Simulation summary

With r²SCAN+U+rVV10, we obtain for Co3Si4O10Cl2 in C2/m, #12 an energy lowering from the most stable collinear to a spiral spin structure of 0.0 meV per magnetic atom, a twist rate of the spin spiral of 0 ° per nm and a canting angle from collinear alignment of the spin spiral's closest spins that rotate relative to each other of 0.00 deg.